Computed values

Calculations on a K_Ba center in BaBiO₆Sb in #163 (in equilibrium with the competing phases the host would decompose into) with r²SCAN with HSE06 band edges (remark: further charges may be stable) yield a formation energy with Fermi level at valence band top (charge 0) of 2.35 eV and a formation energy with Fermi level at valence band top (charge -1) of 3.42 eV.
With DFT (r2SCAN), we obtain for Ba7In(BO3)6 in R-3 a mean phonon frequency of 424 cm-1, a Debye temperature of the mean phonon frequency of 813 K, a widest phonon gap of 235 cm-1, a zero point energy of 78.8 meV/atom and an isochoric specific heat at 298 K of 0.398 J/(g K).
As measured, ClHSr (P4/nmm) has a density of 3.52 g/cm³ (PbFCl type). With DFT (r2SCAN), we obtain for ClHSr in #129 an energy above hull of 0.0 meV/atom, a cohesive energy of 3.63 eV/atom and a density of 3.51 g/cm³.
With r²SCAN+rVV10, we obtain for K₇BiO₂ (potassium bismuth oxide) in #65 a mean Bader basin volume (K) of 24.4 Å³, a mean Bader basin volume (Bi) of 90.2 Å³ and a mean Bader basin volume (O) of 22.1 Å³.
With DFT (r2SCAN), we obtain for Pd2InSb in Pmn21 a magnetic moment of 0.0 μB/atom.
Calculations on the Fe-Co compound Fe₃Co₅ in #65 with DFT (r2SCAN) yield an absorption of a small sphere in water (400 to 700 nm) of 14 μm²/μm³ and an absorption of a small sphere in water (700 to 1350 nm) of 6.4 μm²/μm³.
With r²SCAN+rVV10, we obtain for the Hf-Zr-Bi compound HfZrBi₄ in #97 a wavelength (dip in reflectance) of 740 nm and a reflectance (dip in reflectance) of 54 %.
With DFT-PBEsol, we obtain for Fe3B2 in P4/mbm a largest atomic moment of 1.79 μB, a magnetisation of 1.42 T, a size of the spin polarisation at Fermi level of 28 % and a lead of parallel spins over the best other order of 68 meV per magnetic atom.
With DFT (r2SCAN), we obtain for the (001) face of Mo₂As (molybdenum arsenide) in #129 a work function of 3.9 eV.
With DFT (r2SCAN), we obtain for AsBePSi in #24 a volume of 18 Å³/atom.
Calculations on C₂₀H₂₀N₆NiO₁₀ in #2 with r²SCAN+rVV10 yield a mean Bader basin volume (Ni) of 9.0 Å³, a mean Bader basin volume (C) of 9.8 Å³, a mean Bader basin volume (O) of 15.8 Å³, a mean Bader basin volume (N) of 11.5 Å³ and a mean Bader basin volume (H) of 4.5 Å³.
With DFT (r2SCAN), we obtain for Hf3Zr3CoAs2 in P-62m a field gradient Vzz (As) of -2.79 ×10²¹ V/m², a field gradient's asymmetry (As) of 0.00, a quadrupole coupling size (As) of 21.0 MHz and a highest NQR line (As) of 10.5 MHz.